Calculated properties

According to r²SCAN, LiScSnF6 (P312, No. 149) has a distance to the convex hull of 60 meV/atom, a cohesive energy of 4.92 eV/atom, a theoretical density of 3.76 g/cc and a heat of formation with spin-orbit effects included of -3.340 eV/atom. At the r2SCAN+U level, Na2NiO3 (Fddd, No. 70) shows a distance to the convex hull of 30 meV/atom and a theoretical density of 4.29 g/cc. According to r2SCAN+U, MnH2P4O12 (P2_1/c, No. 14) has a distance to the convex hull of 0.0 meV/atom and a theoretical density of 2.77 g/cc. According to r²SCAN, LiAmTi2O6 (Pmc2_1, No. 26) has a distance to the convex hull of 15 meV/atom, a cohesive energy of 6.23 eV/atom, a theoretical density of 6.59 g/cc and a heat of formation with spin-orbit effects included of -3.216 eV/atom. At the r²SCAN level, BaSb2Xe5F22 (Fmmm, No. 69) shows a distance to the convex hull of 0.0 meV/atom, a cohesive energy of 2.65 eV/atom, a theoretical density of 4.17 g/cc and a heat of formation with spin-orbit effects included of -1.771 eV/atom. According to r2SCAN+rVV10, Bi2MoO4(TeO3)2 (C2/c, No. 15) has a distance to the convex hull of 0.0 meV/atom, a cohesive energy of 4.52 eV/atom, a theoretical density of 7.21 g/cc and a heat of formation with spin-orbit effects included of -1.466 eV/atom. According to r2SCAN+rVV10, C15H14O6 (P2_1, No. 4) has a distance to the convex hull of 313 meV/atom, a cohesive energy of 4.98 eV/atom and a theoretical density of 1.56 g/cc. At the r²SCAN level, NaLa2BiO6 (P2_1/c, No. 14) shows a distance to the convex hull of 20 meV/atom, a cohesive energy of 5.36 eV/atom, a theoretical density of 6.85 g/cc and a heat of formation with spin-orbit effects included of -2.490 eV/atom.